Simulation summary

| Crystal | Symmetry | System | Theory | Result |
|---|---|---|---|---|
| Ca2OsO6 | P42/mnm, No. 136 | 189Os Mössbauer spectrum | r2SCAN | Os isomer shift relative to a ¹⁸⁹Ir source -2.78 mm/s |
| BaCuOsO5 | C2/c, No. 15 | 189Os Mössbauer spectrum | r2SCAN | Os isomer shift relative to a ¹⁸⁹Ir source -1.16 mm/s |
| Cs2Rb3OsO6 | C2/m, No. 12 | 189Os Mössbauer spectrum | r2SCAN | Os isomer shift relative to a ¹⁸⁹Ir source -1.62 mm/s |
| Hg3OsF6 | C2/m, No. 12 | 189Os Mössbauer spectrum | r2SCAN+rVV10 | Os isomer shift relative to a ¹⁸⁹Ir source 0.26 mm/s |
| TiCoOsAl | F-43m, No. 216 | 189Os Mössbauer spectrum | r2SCAN | Os isomer shift relative to a ¹⁸⁹Ir source -0.58 mm/s; e²qQ for Os 0.00 mm/s |